Computed values

NaSc3Br8 in #36 by r2SCAN+rVV10 → Sc 3d orbital occupancy per atom 1.7, Br 4p orbital occupancy per atom 5.4, centroid of the occupied Br 4p PDOS (E_VBM = 0) -4.64 eV
CsLaNb2O7 in #123 by DFT-r2SCAN → Nb 4d orbital occupancy per atom 2.5, centroid of the occupied Nb 4d PDOS (E_VBM = 0) -3.79 eV, O 2p orbital occupancy per atom 4.9, centroid of the occupied O 2p PDOS (E_VBM = 0) -2.33 eV
YPd2Ga5 in #71 by DFT-r2SCAN → Y 4d orbital occupancy per atom 1.9, EF-referenced center of mass of the occupied Y 4d partial DOS -2.64 eV, Pd 4d orbital occupancy per atom 9.2, EF-referenced center of mass of the occupied Pd 4d partial DOS -4.12 eV, Ga 4s orbital occupancy per atom 1.0, EF-referenced center of mass of the occupied Ga 4s partial DOS -6.90 eV
HfGeTe in #129 by r2SCAN+rVV10 → Te 5p orbital occupancy per atom 4.4, EF-referenced center of mass of the occupied Te 5p partial DOS -3.28 eV
C6H10N2O2 in #2 by r2SCAN+rVV10 → N 2p orbital occupancy per atom 3.7, centroid of the occupied N 2p PDOS (E_VBM = 0) -4.92 eV
YCuGa in P63/mmc by DFT-r2SCAN → Y 4d orbital occupancy per atom 2.1, EF-referenced center of mass of the occupied Y 4d partial DOS -2.30 eV, Cu 3d orbital occupancy per atom 9.7, EF-referenced center of mass of the occupied Cu 3d partial DOS -3.19 eV, Ga 4s orbital occupancy per atom 1.2, EF-referenced center of mass of the occupied Ga 4s partial DOS -6.48 eV
CaSn2I6 in #166 by r2SCAN+rVV10 → Sn 5s orbital occupancy per atom 2.0, centroid of the occupied Sn 5s PDOS (E_VBM = 0) -5.36 eV, Sn 5p orbital occupancy per atom 1.7, I 5p orbital occupancy per atom 5.4, centroid of the occupied I 5p PDOS (E_VBM = 0) -2.13 eV
NaPF6·H2O in #52 by DFT-r2SCAN → F 2p orbital occupancy per atom 5.6, centroid of the occupied F 2p PDOS (E_VBM = 0) -3.05 eV
Ti2Rh5Al in #55 by DFT-r2SCAN → Ti 3d orbital occupancy per atom 2.7, EF-referenced center of mass of the occupied Ti 3d partial DOS -2.65 eV, Rh 4d orbital occupancy per atom 8.3, EF-referenced center of mass of the occupied Rh 4d partial DOS -2.86 eV, Al 3p orbital occupancy per atom 2.3, EF-referenced center of mass of the occupied Al 3p partial DOS -3.48 eV
SrCaRhZn in #160 by r2SCAN+rVV10 → Rh 4d orbital occupancy per atom 9.0, EF-referenced center of mass of the occupied Rh 4d partial DOS -1.98 eV, Zn 3d orbital occupancy per atom 10, EF-referenced center of mass of the occupied Zn 3d partial DOS -7.23 eV
CrPdAs in #189 by DFT-r2SCAN → Cr 3d orbital occupancy per atom 5.0, EF-referenced center of mass of the occupied Cr 3d partial DOS -2.19 eV, Pd 4d orbital occupancy per atom 9.3, EF-referenced center of mass of the occupied Pd 4d partial DOS -3.11 eV, As 4s orbital occupancy per atom 1.6, EF-referenced center of mass of the occupied As 4s partial DOS -12.10 eV
Ca2Pd3CuAs4 in #115 by DFT-r2SCAN → Pd 4d orbital occupancy per atom 9.3, EF-referenced center of mass of the occupied Pd 4d partial DOS -3.63 eV, Cu 3d orbital occupancy per atom 9.8, EF-referenced center of mass of the occupied Cu 3d partial DOS -2.97 eV, As 4s orbital occupancy per atom 1.7, EF-referenced center of mass of the occupied As 4s partial DOS -11.32 eV
Sr2FeCuSn4 in #38 by DFT-r2SCAN → Fe 3d orbital occupancy per atom 6.7, EF-referenced center of mass of the occupied Fe 3d partial DOS -2.62 eV, Cu 3d orbital occupancy per atom 9.8, EF-referenced center of mass of the occupied Cu 3d partial DOS -3.21 eV, Sn 5s orbital occupancy per atom 1.5, EF-referenced center of mass of the occupied Sn 5s partial DOS -7.45 eV
PaCo6Si4 in #187 by DFT-r2SCAN → Pa 6d orbital occupancy per atom 3.5, EF-referenced center of mass of the occupied Pa 6d partial DOS -3.71 eV, Pa 5f orbital occupancy per atom 1.7, EF-referenced center of mass of the occupied Pa 5f partial DOS -1.75 eV, Co 3d orbital occupancy per atom 8.0, EF-referenced center of mass of the occupied Co 3d partial DOS -2.12 eV
MnCoNiSi in #216 by DFT-r2SCAN → Mn 3d orbital occupancy per atom 5.7, EF-referenced center of mass of the occupied Mn 3d partial DOS -3.20 eV, Co 3d orbital occupancy per atom 7.9, EF-referenced center of mass of the occupied Co 3d partial DOS -2.97 eV, Ni 3d orbital occupancy per atom 8.8, EF-referenced center of mass of the occupied Ni 3d partial DOS -3.34 eV
Y5Zn2Te in #140 by DFT-r2SCAN → Y 4d orbital occupancy per atom 2.3, EF-referenced center of mass of the occupied Y 4d partial DOS -1.61 eV, Zn 3d orbital occupancy per atom 9.9, EF-referenced center of mass of the occupied Zn 3d partial DOS -7.17 eV, Te 5s orbital occupancy per atom 1.7, EF-referenced center of mass of the occupied Te 5s partial DOS -12.70 eV
Ag3Ni3PtO8 in C2/m by r2SCAN+U → Ag 4d orbital occupancy per atom 9.7, EF-referenced center of mass of the occupied Ag 4d partial DOS -3.37 eV, Ni 3d orbital occupancy per atom 8.1, EF-referenced center of mass of the occupied Ni 3d partial DOS -3.37 eV, Pt 5d orbital occupancy per atom 7.5, EF-referenced center of mass of the occupied Pt 5d partial DOS -4.11 eV
AuICl2 in #62 by r2SCAN+rVV10 → Au 5d orbital occupancy per atom 9.2, centroid of the occupied Au 5d PDOS (E_VBM = 0) -3.90 eV, I 5p orbital occupancy per atom 4.9, centroid of the occupied I 5p PDOS (E_VBM = 0) -2.03 eV, Cl 3p orbital occupancy per atom 5.4, centroid of the occupied Cl 3p PDOS (E_VBM = 0) -1.91 eV
Cu2FeAsO6 in #1 by r2SCAN+U → Cu 3d orbital occupancy per atom 9.2, centroid of the occupied Cu 3d PDOS (E_VBM = 0) -3.54 eV, Fe 3d orbital occupancy per atom 5.7, centroid of the occupied Fe 3d PDOS (E_VBM = 0) -6.27 eV, As 4s orbital occupancy per atom 0.7, centroid of the occupied As 4s PDOS (E_VBM = 0) -10.18 eV
La2Pt4In3Si in #115 by DFT-r2SCAN → La 5d orbital occupancy per atom 2.0, EF-referenced center of mass of the occupied La 5d partial DOS -2.54 eV, La 4f orbital occupancy per atom 0.2, EF-referenced center of mass of the occupied La 4f partial DOS -1.84 eV, Pt 5d orbital occupancy per atom 9.0, EF-referenced center of mass of the occupied Pt 5d partial DOS -3.36 eV
C15 YIr2 by DFT-r2SCAN → Y 4d orbital occupancy per atom 2.1, EF-referenced center of mass of the occupied Y 4d partial DOS -2.97 eV, Ir 5d orbital occupancy per atom 8.0, EF-referenced center of mass of the occupied Ir 5d partial DOS -3.04 eV
Sc2TiNi9 in #123 by DFT-r2SCAN → Sc 3d orbital occupancy per atom 2.1, EF-referenced center of mass of the occupied Sc 3d partial DOS -2.53 eV, Ti 3d orbital occupancy per atom 3.0, EF-referenced center of mass of the occupied Ti 3d partial DOS -2.67 eV, Ni 3d orbital occupancy per atom 8.9, EF-referenced center of mass of the occupied Ni 3d partial DOS -1.90 eV
YAgSn2Se4 in #10 by r2SCAN+rVV10 → Ag 4d orbital occupancy per atom 9.9, centroid of the occupied Ag 4d PDOS (E_VBM = 0) -3.96 eV, Y 4d orbital occupancy per atom 1.8, Sn 5s orbital occupancy per atom 1.9, centroid of the occupied Sn 5s PDOS (E_VBM = 0) -6.27 eV, Sn 5p orbital occupancy per atom 1.7
Sb3O7F in Cmmm by DFT-r2SCAN → Sb 5s orbital occupancy per atom 0.6, centroid of the occupied Sb 5s PDOS (E_VBM = 0) -9.12 eV, Sb 5p orbital occupancy per atom 1.0, centroid of the occupied Sb 5p PDOS (E_VBM = 0) -5.49 eV, O 2p orbital occupancy per atom 5.1, centroid of the occupied O 2p PDOS (E_VBM = 0) -2.82 eV